DFT results

[r2SCAN meta-GGA] CuO9V3 (P-6c2, no. 188): unit cell volume = 435.0 Å³, number of atoms in the cell = 26
[r2SCAN meta-GGA] stannite-type CZTS: unit cell volume (16 atoms) = 317.0 Å³
[r2SCAN+rVV10] Li3BaSb2 (C2/m): cell volume V = 615.8 Å³, number of formula units Z = 4, volume per atom = 25.66 Å³
[HSE06 hybrid DFT] Cd2O3Zn (Cmc21, no. 36): unit cell volume (24 atoms) = 351.9 Å³
[GGA-PBEsol] Mg2Zn6S6SeTe (Cm): cell volume = 685.2 Å³, number of formula units Z = 2, volume per atom = 21.41 Å³
[GGA-PBEsol] AuCoS2 (R-3m, no. 166): unit cell volume (hexagonal axes, 12 atoms) = 195.2 Å³
[r2SCAN meta-GGA] AgLaO2 (R-3m, no. 166): unit cell volume (hexagonal axes) = 188.6 Å³, number of atoms in the cell = 12, volume per atom = 15.72 Å³
[HSE06 hybrid DFT] BaWO4 (P21/c): volume of the conventional unit cell = 731.5 Å³, number of formula units Z = 8, volume per atom = 15.24 Å³
[GGA-PBE] Ge2Si5Sn (Amm2, no. 38): unit cell volume = 366.6 Å³, number of atoms in the cell = 16
[r2SCAN meta-GGA] C2Zr3 (Fddd, no. 70): unit cell volume = 1259 Å³, number of atoms in the cell = 80
[r2SCAN+rVV10] Mn2OSe (P4/mmm, no. 123): unit cell volume (Z = 1) = 62.28 Å³
[PET-OMat-S (machine-learned potential)] Ir7Ni (C2/m, no. 12): volume of the conventional unit cell (16 atoms) = 226.4 Å³
[r2SCAN meta-GGA] BiMo2O6Tl (Pmm2, no. 25): unit cell volume (Z = 1) = 131.7 Å³, volume per atom = 13.17 Å³
[SCAN+rVV10] osmium tetroxide (OsO4) (I-42m, no. 121): unit cell volume (10 atoms) = 149.0 Å³
[PET-OMat-S (machine-learned potential)] Co5CuSn6 (P-3m1, no. 164): unit-cell volume (Z = 1) = 211.0 Å³, volume per atom = 17.58 Å³
[revTPSS] PbBi2S4 (Pnma): unit cell volume (Z = 4) = 696.9 Å³
[r2SCAN meta-GGA] NaNpO6Ti (P-31c, no. 163): volume of the conventional unit cell = 245.3 Å³, number of atoms in the cell = 18
[PBE+D3(BJ)] In4SSe2Te (P3m1, no. 156): unit cell volume (8 atoms) = 240.6 Å³
[GGA-PBEsol] FrO4Rb (C2/m, no. 12): volume of the unit cell (Z = 2) = 250.4 Å³
[PET-MAD-S 1.6 (machine-learned potential)] MgSi4Sr (P6/mmm, no. 191): conventional cell volume (6 atoms) = 117.3 Å³
[HSE06 hybrid DFT] BeCu2GeS2Se2 (C2, no. 5): conventional cell volume (16 atoms) = 301.2 Å³
[r2SCAN+D3(BJ)] Al8LaZr3 (P3m1, no. 156): unit cell volume (12 atoms) = 222.5 Å³, volume per atom = 18.55 Å³
[r2SCAN meta-GGA] Bi2InO6 (P321, no. 150): cell volume V (27 atoms) = 371.0 Å³
[r2SCAN meta-GGA] α-zirconium monosilicide: unit cell volume (Z = 4) = 141.3 Å³, volume per atom = 17.66 Å³